{"compound": "Ba2Zr2O5", "space_group": "P4/mmm", "method": "PBEsol", "unit cell volume (9 atoms) [Å³]": 143.1, "volume per atom [Å³]": 15.90}
{"compound": "InAlN2", "space_group": "I-42d, tetragonal", "method": "SevenNet-0+D3(BJ) (machine-learned potential)", "unit cell volume [Å³]": 205.3, "number of formula units Z": 4}
{"compound": "NaRhS2", "space_group": "P-3m1, trigonal", "method": "WC", "volume of the unit cell [Å³]": 70.93, "number of atoms in the cell": 4, "volume per atom [Å³]": 17.73}
{"compound": "BaAlP2O8", "space_group": "P-3m1, trigonal", "method": "r2SCAN+D4", "cell volume [Å³]": 160.5, "number of formula units Z": 1}
{"compound": "W4Al4Bi3Sb", "space_group": "Imm2, orthorhombic", "method": "PET-OMat-S (machine-learned potential)", "unit cell volume [Å³]": 445.4, "number of formula units Z": 2, "volume per atom [Å³]": 18.56}
{"compound": "PrAuSn", "space_group": "P63/mmc", "method": "PBE", "volume of the unit cell [Å³]": 156.4, "number of atoms in the cell": 6}
{"compound": "C13H8Br2INO", "space_group": "P-1", "method": "r2SCAN+rVV10", "volume of the unit cell [Å³]": 645.3, "number of formula units Z": 2, "volume per atom [Å³]": 12.41}
{"compound": "Zr3Ni", "space_group": "Cmcm, orthorhombic", "method": "r²SCAN", "cell volume V (Z = 4) [Å³]": 318.6}
{"compound": "IrSI", "space_group": "Pnma", "method": "r2SCAN+rVV10", "unit-cell volume (12 atoms) [Å³]": 288.4, "volume per atom [Å³]": 24.03}
{"compound": "ScSb3Te6", "space_group": "C2/m, monoclinic", "method": "HSE06+D3", "unit cell volume (40 atoms) [Å³]": 1202}
{"compound": "TmCuGa3", "space_group": "I4mm, tetragonal", "method": "r²SCAN", "cell volume [Å³]": 171.7, "number of atoms in the cell": 10}
{"compound": "AuSb2", "space_group": "Fm-3m", "method": "LDA", "cell volume V (Z = 4) [Å³]": 307.9}
{"compound": "Ag2SrSnCl6", "space_group": "R3, rhombohedral", "method": "PBEsol", "unit-cell volume (hexagonal axes, Z = 3) [Å³]": 796.5}
{"compound": "SnCl4", "space_group": "C2/c, monoclinic", "method": "optB88-vdW", "unit cell volume [Å³]": 537.2, "number of formula units Z": 4}
{"compound": "K2GeO3", "space_group": "Cmc2_1, orthorhombic", "method": "r2SCAN0", "unit cell volume (Z = 4) [Å³]": 426.7}
{"compound": "AgGaSTe", "space_group": "P3m1, trigonal", "method": "rev-vdW-DF2", "volume of the conventional unit cell (Z = 2) [Å³]": 188.8, "volume per atom [Å³]": 23.60}